1. hexagonal NbS in P-6m2, hexagonal, dilute Ni impurity: DFT-r2SCAN (remark: it replaces S) heat of solution at saturation -0.30 eV, change of volume -1.0 Å³ per solute atom
2. theta-CuAl2 in I4/mcm, dilute Ir solute: DFT-r2SCAN (remark: it replaces Cu) heat of solution at saturation 0.95 eV, change of volume 4.5 Å³ per solute atom, strongest binding with a neighbouring vacancy 0.11 eV